SCAN+rVV10 gives orthorhombic Ba2ZnAl [Imm2, orthorhombic] (remark: doubtful: it includes the strain energy of another functional's geometry) an energy of formation of -0.19 eV per atom.

DFT-r2SCAN gives monoclinic Ti3VMo [C2/m, monoclinic] a net moment of 0.00 μB per atom.